First-principles data

PBEsol predicts that TiTaAlC (P-3m1) has a volume of the conventional unit cell of 111.4 Å³ and a number of formula units Z of 2. SevenNet-0 (machine-learned potential) predicts that Hg$_4$PbSe$_2$Te$_3$ (C2/m) has a volume of the conventional unit cell (20 atoms) of 584.2 Å³ and a volume per atom of 29.21 Å³. MEAM (force field) predicts that the Mn-Fe-Co compound MnFeCo$_2$ (Imm2) has a volume of the conventional unit cell (Z = 2) of 91.76 Å³ and a volume per atom of 11.47 Å³. PBE+D3(BJ) gives MoNbSe$_3$Te (P3m1) a volume of the conventional unit cell (Z = 1) of 127.7 Å³ and a volume per atom of 21.29 Å³. CAM-B3LYP+SOC predicts that yttrium scandium aluminum nitride (Y$_2$Sc$_2$AlN$_5$) (R3m) has a volume of the conventional unit cell (hexagonal axes) of 360.5 Å³, a number of atoms in the cell of 30 and a volume per atom of 12.02 Å³. r²SCAN predicts that rubidium aluminum phosphide (RbAlP) (P$\bar{3}$m1) has a volume of the conventional unit cell (Z = 2) of 187.8 Å³ and a volume per atom of 31.30 Å³. r²SCAN predicts that Se$_4$TeZn$_5$ (I$\bar{4}$m2) has a volume of the conventional unit cell of 476.8 Å³ and a number of atoms in the cell of 20. BLYP gives lead molybdenum tungsten oxide (Pb$_2$MoWO$_8$) (I$\bar{4}$) a volume of the conventional unit cell of 394.6 Å³ and a number of formula units Z of 2. MACE-MPA-0 (machine-learned potential) predicts that Nb2WRe5 (Imm2) has a volume of the conventional unit cell (16 atoms) of 252.4 Å³. r²SCAN gives zinc silicide (ZnSi$_3$) (P$\bar{6}$m2) a volume of the conventional unit cell (Z = 1) of 57.45 Å³. LDA gives sodium copper chloride (NaCuCl$_2$) (P3m1) a volume of the conventional unit cell (4 atoms) of 87.09 Å³ and a volume per atom of 21.77 Å³. r²SCAN predicts that NaMgP (P4/nmm) has a volume of the conventional unit cell (6 atoms) of 127.6 Å³ and a volume per atom of 21.27 Å³.